Computed values

We ran DFT-PBEsol on the (10-1) surface of Y4Ga2O [P21/m] and found that its work function is 3.5 eV.
When a (103)-oriented Pd2CaAs2 surface [I4/mmm, #139] (Pd termination above As) is calculated with DFT (r2SCAN), the work function is 4.0 eV.
When a (10-14)-oriented GaSrGe surface [P6_3/mmc, #194] (GaGe termination above GaGe and 4 Sr) is calculated with DFT (r2SCAN), the work function is 3.5 eV.
When a (10-10)-oriented Ga2Nd surface [P6/mmm, #191] (half a plane of Nd termination above Ga) is calculated with DFT (r2SCAN), the work function is 2.9 eV.
We ran DFT-PBEsol on a (110)-oriented Pd2Sc3Mg surface [P4/mmm, #123] (d_slab = 9.5 Å) and found that its work function is 3.6 eV.